Computed values

[r2SCAN meta-GGA] orthorhombic W2O11P2 (Pnma): cell volume = 794.4 Å³, number of atoms in the cell = 60
[r2SCAN meta-GGA] LaCd2O2(AsO4) (Cmc21): cell volume (40 atoms) = 572.4 Å³
[GGA-PBEsol] trigonal Rh3Ti2GeSb3 (P3m1): cell volume = 169.7 Å³, number of atoms in the cell = 9
[MACE-MPA-0 (machine-learned potential)] rhombohedral RuBiO3 (R3c): cell volume (hexagonal axes, Z = 6) = 383.5 Å³